DFT results

Calculations on FeMn₅ (Cmmm) with EV93 (remark: other calculations of this phase find no net moment) yield a magnetic moment per formula unit of 20.93 μB.
Calculations on AuBr₆CuRb₂ (I4/mmm) with HSEsol yield a magnetic moment per formula unit of 0.00 μB.
Calculations on AsFeO₅Pa (C2/c) with r2SCAN+U yield a magnetic moment per formula unit of 0.00 μB.
With r²SCAN, we obtain for Mo5Si3C (P63/mcm) a magnetic moment per formula unit of 0.00 μB.
Calculations on CdNaO₄V (Cmcm) with PBE+U yield a magnetic moment per formula unit of 0.00 μB.
With r²SCAN, we obtain for AgBaPd₄ (Cmmm) a magnetic moment per formula unit of 0.00 μB.
Calculations on alpha-NaVO3 (C2/c) with r²SCAN yield a magnetic moment per formula unit of 0.00 μB.
Calculations on F₃Ta (Immm) with rev-vdW-DF2 yield a magnetic moment per formula unit of 0.00 μB.